When RaSr3Zr4O12 [I4mm] is calculated with r²SCANh, the formation energy is -3.56 eV/atom. When Ti2NbZn3 [P4/mmm] is calculated with DFT-r2SCAN, the log moment slope with log volume is 0.91 and the hydrostatic bulk modulus is 128 GPa. When I-42d ZnSnAs2(100) on I-42d MgGeAs2(001) is calculated with r²SCAN+rVV10, the shortest distance across is 2.41 Å. We ran r²SCAN+rVV10 with HSE06 band edges on F on the Te site (F_Te) in ordered Hg0.5Cd0.5Te0.5Se0.5 [R3m] (defect formation energy minimized over growth conditions) (remark: further charges may be stable) and found that its formation energy with Fermi level at valence band top (charge +1) is 0.98 eV and its formation energy with Fermi level at valence band top (charge -1) is 1.69 eV. When Cd3Hg3Se2Te4 [Cm] (-1.2% uniaxial strain along [010]) is calculated with DFT-r2SCAN, the longest distance from Se to its first shell of neighbours is 2.727 Å and the mean transverse strain is 0.413 %. When a Mg3Hf electrode on a-ZrO2 is calculated with r²SCAN with HSE06 band edges (remark: a learned potential made the glass; doubtful), the hole barrier is 4.43 eV. When orthorhombic ReO2 is calculated with DFT-r2SCAN, the sizes of spin moments (with spin-orbit coupling, Re) is 0.32 μB. We ran DFT-r2SCAN on a CoMo electrode on a-ZrO2 (remark: a learned potential made the glass) and found that its work function of the parted electrode is 4.201 eV and its unrelaxed work of separation is 2.622 J/m². We ran MACE-MPA-0 (machine-learned potential) on Mg6Ni2Ag [P-3m1] and found that its bulk modulus is 59 GPa. We ran r²SCAN+rVV10 on In4Sb3Te [P3m1] and found that its formation energy is -0.23 eV/atom. When LuV2 [P6/mmm] is calculated with DFT-r2SCAN, the volume is 17.7 Å³/atom. When Na2InBS4 [I-4] is calculated with DFT-r2SCAN, the formation energy is -0.94 eV/atom. We ran DFT-r2SCAN on Mg3V2O8 [Cmce] and found that its rms displacement at 298 K (O, a) is 0.078 Å, its rms displacement at 298 K (O, b) is 0.079 Å and its rms displacement at 298 K (O, c) is 0.078 Å. We ran DFT-r2SCAN on orthorhombic KSCN and found that its field gradient Vzz (N) is -4.47 ×10²¹ V/m², its field gradient's asymmetry (N) is 0.03, its quadrupole coupling size (N) is 2.21 MHz, its highest NQR line (N) is 1.67 MHz, its field gradient Vzz (S) is 21.8 ×10²¹ V/m² and its field gradient's asymmetry (S) is 0.01. When CuZrF6 [C2/m] is calculated with DFT-r2SCAN, the formation energy is -3.17 eV/atom. We ran DFT-r2SCAN on Hf2Zr [I4/mmm] and found that its field gradient Vzz (Hf) is 1.91 ×10²¹ V/m², its field gradient's asymmetry (Hf) is 0.00, its quadrupole coupling size (Hf) is 155 MHz, its highest NQR line (Hf) is 33.3 MHz, its field gradient Vzz (Zr) is -1.90 ×10²¹ V/m² and its field gradient's asymmetry (Zr) is 0.00. When Ti3O3F6·H2O [Cmm2] is calculated with r²SCANh (remark: without LO-TO splitting), the highest zone-center phonon is 3922 cm-1. We ran MS0 on Mg4YSe5 [I4/mmm] and found that its density of states within about 0.2 eV of the Fermi level is 0.198 states/eV per atom. We ran DFT-r2SCAN on K3Ba2NpO6 [C2/m] and found that its volume is 19.2 Å³/atom. When CaMgIn4S8 [R3m] (at 300 K) is calculated with DFT-r2SCAN, the frequency below which heat is carried (50%) is 29 cm-1 and the frequency below which heat is carried (90%) is 105 cm-1. We ran DFT-r2SCAN on Sc2RuIn2 [I4/mmm] and found that its nearest neighbours (Sc–Ru) is 2.75 Å and its nearest neighbours (Sc–In) is 3.22 Å. When LiCrUSe4 [Imma] is calculated with DFT-r2SCAN, the plasma frequency is 0.18 eV, the rms Fermi velocity is 1.25 ×10⁵ m/s, the lowest plasma frequency is 0.14 eV, the highest plasma frequency is 0.22 eV and the spin polarisation of current is 100 %. When SrMg2Ir [Cmcm] is calculated with DFT-r2SCAN, the states at the Fermi level per eV per atom of its element (Sr 4d) is 0.55 and the states at the Fermi level per eV per atom of its element (Ir 5d) is 0.44. We ran DFT-r2SCAN on InB5O8(OH)2 [C2] and found that its shear modulus is 114 GPa, its Young's modulus is 287 GPa, its Poisson ratio is 0.26, its density is 3.83 g/cm³, its hydrostatic bulk modulus is 195 GPa and its universal anisotropy index is 0.13.